Computed values

## C12H20CuN12Na2O18 (#2)
r²SCAN+rVV10 results
single-crystal elastic constant C44: 29.3 GPa
single-crystal elastic constant C55: 16.9 GPa
single-crystal elastic constant C66: 8.7 GPa
single-crystal elastic constant C14: -0.1 GPa
single-crystal elastic constant C15: 0.4 GPa
single-crystal elastic constant C16: 1.7 GPa

## La2CrO2Se2 (#2)
r2SCAN results
single-crystal elastic constant C44: 48.3 GPa
single-crystal elastic constant C55: 23.9 GPa
single-crystal elastic constant C66: 31.3 GPa
single-crystal elastic constant C14: 5.1 GPa
single-crystal elastic constant C15: 2.0 GPa
single-crystal elastic constant C16: 8.6 GPa

## Y4Ag3Sn (#139)
r2SCAN results
single-crystal elastic constant C11: 115 GPa
single-crystal elastic constant C12: 43.7 GPa
single-crystal elastic constant C13: 55.1 GPa
single-crystal elastic constant C33: 102 GPa
single-crystal elastic constant C44: 34.5 GPa
single-crystal elastic constant C66: 21.9 GPa

## BaVF7 (#11)
r2SCAN results
single-crystal elastic constant C11: 55.5 GPa
single-crystal elastic constant C12: 30.5 GPa
single-crystal elastic constant C13: 24.1 GPa
single-crystal elastic constant C22: 93.3 GPa
single-crystal elastic constant C23: 32.8 GPa
single-crystal elastic constant C33: 84.7 GPa

## C24H22Cl2CoN6O2 (#2)
r²SCAN+rVV10 results
single-crystal elastic constant C45: 2.3 GPa
single-crystal elastic constant C46: 4.3 GPa
single-crystal elastic constant C56: -1.7 GPa

## YPdGa2Al (#119)
r2SCAN results
single-crystal elastic constant C11: 153 GPa
single-crystal elastic constant C12: 70.1 GPa
single-crystal elastic constant C13: 80.1 GPa
single-crystal elastic constant C33: 189 GPa
single-crystal elastic constant C44: 51.2 GPa
single-crystal elastic constant C66: 53.9 GPa

## RhPdGe (#62)
r2SCAN results
single-crystal elastic constant C11: 169 GPa
single-crystal elastic constant C12: 156 GPa
single-crystal elastic constant C13: 163 GPa
single-crystal elastic constant C22: 263 GPa
single-crystal elastic constant C23: 166 GPa
single-crystal elastic constant C33: 303 GPa

## RbCuAu2S2 (#12)
r²SCAN+rVV10 results
single-crystal elastic constant C11: 49.0 GPa
single-crystal elastic constant C12: 16.2 GPa
single-crystal elastic constant C13: 17.3 GPa
single-crystal elastic constant C22: 36.8 GPa
single-crystal elastic constant C23: 15.1 GPa
single-crystal elastic constant C33: 19.6 GPa